compound, space group, system, functional, remark, result
InGaAlSb3, "Imm2, #44", holes, r²SCAN+SOC, "The undoped crystal's own electrons and holes change the coefficient by 10 μV/K or more up to 10¹⁸ per cm³ at 600 K and up to 10¹⁹ at 900 K, and the second set's often at heavier doping and lower temperature too. Those values, of which some even have their sign reversed, hang on the gap, and on giving electrons and holes the same relaxation time. r2SCAN usually makes a gap too narrow. HSE06 gives these bands a gap of 0.72 eV", highest power factor over relaxation time (300 K) 4.5 ×10¹⁰ W/(m K² s); highest power factor over relaxation time (600 K) 14 ×10¹⁰ W/(m K² s); highest power factor over relaxation time (900 K) 28 ×10¹⁰ W/(m K² s)
lanthanum diphosphide (LaP2), "Cc, #9", holes, r²SCAN+SOC, "The undoped crystal's own electrons and holes change the coefficient by 10 μV/K or more up to 10¹⁸ per cm³ at 600 K and up to 10¹⁹ at 900 K, and the second set's often at heavier doping and lower temperature too. Those values, of which some even have their sign reversed, hang on the gap, and on giving electrons and holes the same relaxation time. r2SCAN usually makes a gap too narrow. HSE06 gives these bands a gap of 1.02 eV", highest power factor over relaxation time (300 K) 2.8 ×10¹⁰ W/(m K² s); highest power factor over relaxation time (600 K) 5.2 ×10¹⁰ W/(m K² s); highest power factor over relaxation time (900 K) 6.7 ×10¹⁰ W/(m K² s)
stannite Cu2ZnSiTe4, -, electrons, HSE06+SOC, -, highest power factor over relaxation time (300 K) 4.5 ×10¹⁰ W/(m K² s); highest power factor over relaxation time (600 K) 16 ×10¹⁰ W/(m K² s); highest power factor over relaxation time (900 K) 29 ×10¹⁰ W/(m K² s)
BaCaZnTe3, "Cmcm, #63", holes, r²SCAN+SOC, -, "highest power factor over relaxation time (with a coefficient of at least 100 microvolt per K, 300 K) 4.8 ×10¹⁰ W/(m K² s)"
lanthanum oxytelluride (La2O2Te), "I4/mmm, #139", holes, HSE06+SOC, -, highest power factor over relaxation time (300 K) 36 ×10¹⁰ W/(m K² s); highest power factor over relaxation time (600 K) 80 ×10¹⁰ W/(m K² s); highest power factor over relaxation time (900 K) 110 ×10¹⁰ W/(m K² s)
lead zirconate titanate 50/50 (Pb2ZrTiO6), "Cm, #8", electrons, HSE06+SOC, -, highest power factor over relaxation time (300 K) 8.2 ×10¹⁰ W/(m K² s); highest power factor over relaxation time (600 K) 25 ×10¹⁰ W/(m K² s); highest power factor over relaxation time (900 K) 41 ×10¹⁰ W/(m K² s)
BaAl2Te2Se2, "Cccm, #66", electrons, r²SCAN+SOC, -, highest power factor over relaxation time (300 K) 4.6 ×10¹⁰ W/(m K² s); highest power factor over relaxation time (600 K) 14 ×10¹⁰ W/(m K² s); highest power factor over relaxation time (900 K) 22 ×10¹⁰ W/(m K² s)
Ag2GeP2, "I-42d, #122", holes, HSE06+SOC, -, highest power factor over relaxation time (300 K) 2.0 ×10¹⁰ W/(m K² s); highest power factor over relaxation time (600 K) 5.3 ×10¹⁰ W/(m K² s); highest power factor over relaxation time (900 K) 9.4 ×10¹⁰ W/(m K² s)
Li3IrH6, "Pnma, #62", electrons, r²SCAN+SOC, -, highest power factor over relaxation time (300 K) 6.5 ×10¹⁰ W/(m K² s); highest power factor over relaxation time (600 K) 18 ×10¹⁰ W/(m K² s); highest power factor over relaxation time (900 K) 31 ×10¹⁰ W/(m K² s)
Cu2ZnSiTe2Se2, Fmm2, electrons, r²SCAN+SOC, "The undoped crystal's own electrons and holes change the coefficient by 10 μV/K or more up to 10¹⁸ per cm³ at 600 K and up to 10¹⁹ at 900 K, and the second set's often at heavier doping and lower temperature too. Those values hang on the gap, and on giving electrons and holes the same relaxation time. r2SCAN usually makes a gap too narrow. HSE06 gives these bands a gap of 0.85 eV", highest power factor over relaxation time (300 K) 2.6 ×10¹⁰ W/(m K² s); highest power factor over relaxation time (600 K) 11 ×10¹⁰ W/(m K² s); highest power factor over relaxation time (900 K) 23 ×10¹⁰ W/(m K² s)
Pd2Sc2O7, "Fd-3m, #227", electrons, r²SCAN+SOC, -, highest power factor over relaxation time (300 K) 8.7 ×10¹⁰ W/(m K² s); highest power factor over relaxation time (600 K) 22 ×10¹⁰ W/(m K² s); highest power factor over relaxation time (900 K) 33 ×10¹⁰ W/(m K² s)
Ag3BO3, R-3c, holes, r²SCAN+SOC, "The undoped crystal's own electrons and holes change the coefficient by 10 μV/K or more up to 10¹⁸ per cm³ at 900 K, and the second set's often at heavier doping and lower temperature too. Those values hang on the gap, and on giving electrons and holes the same relaxation time. r2SCAN usually makes a gap too narrow. HSE06 gives these bands a gap of 2.20 eV", highest power factor over relaxation time (300 K) 15 ×10¹⁰ W/(m K² s); highest power factor over relaxation time (600 K) 18 ×10¹⁰ W/(m K² s); highest power factor over relaxation time (900 K) 19 ×10¹⁰ W/(m K² s)